First-principles data

Crystal; Space group; Functional; K/μ; Speed of longitudinal sound waves [km s⁻¹]; Shear wave velocity [km s⁻¹]; Debye sound velocity v_D [km s⁻¹]; T_D [K]; Glass limit of κ_lat [W m⁻¹ K⁻¹]
monoclinic BiS2 (bismuth disulfide); P2_1, no. 4; r²SCAN+rVV10; 1.79; 3.29; 1.86; 2.07; 214; 0.47